r2SCAN+D4 run on Al2AsSb (P3m1, No. 156) finished: volume of the conventional unit cell = 103.4 Å³, number of atoms in the cell = 4
PBE+U run on Co2Mn2O7 (Fdd2, No. 43) finished: unit cell volume (88 atoms) = 1118 Å³
r2SCAN+rVV10 run on SnS2 (R-3m, No. 166) finished: volume of the unit cell (hexagonal axes, Z = 3) = 231.7 Å³, volume per atom = 25.74 Å³
PET-OMat-S (machine-learned potential) run on Pb4SnSe5 (Immm) finished: volume of the conventional unit cell (Z = 2) = 591.9 Å³
EAM (force field) run on Pb (Fm-3m) finished: volume of the unit cell (4 atoms) = 121.2 Å³
r2SCAN run on layered perovskite Rb2MgF4 finished: cell volume (14 atoms) = 225.2 Å³
r2SCAN+D4 run on CaMg2As2 (P-3m1, No. 164) finished: unit cell volume = 115.3 Å³, number of atoms in the cell = 5, volume per atom = 23.07 Å³
PBEsol run on TaTi3Mo4 (Pmmm, No. 47) finished: unit-cell volume = 124.6 Å³, number of atoms in the cell = 8, volume per atom = 15.57 Å³
r2SCAN+rVV10 run on ZrSnTe (I4/mmm) finished: unit cell volume (Z = 4) = 348.0 Å³, volume per atom = 29.00 Å³
r2SCAN+rVV10 run on InAuB2C2 (P-3m1, No. 164) (remark: doubtful: it relaxed to a cell whose proportions differ from the given one's by over 8%) finished: volume of the unit cell = 68.50 Å³, number of formula units Z = 1, volume per atom = 11.42 Å³
PBEsol run on MgMn6Se5Te2 (R3m, No. 160) finished: cell volume (hexagonal axes, Z = 3) = 1112 Å³
PBE run on InAl3P2Sb2 (Pm) finished: unit cell volume (8 atoms) = 210.5 Å³
HSE06 run on MgCu2F8 (I422, No. 97) finished: cell volume V (Z = 2) = 259.0 Å³
optB88-vdW run on K2NaLiZn2Se4 (C222, No. 21) finished: unit cell volume (20 atoms) = 496.9 Å³
PBE run on Cu2GeSe3 (Cc, No. 9) finished: volume of the unit cell (Z = 4) = 536.2 Å³, volume per atom = 22.34 Å³
r2SCAN run on CaPdAuAg (I-4m2, No. 119) finished: unit-cell volume (8 atoms) = 149.7 Å³, volume per atom = 18.72 Å³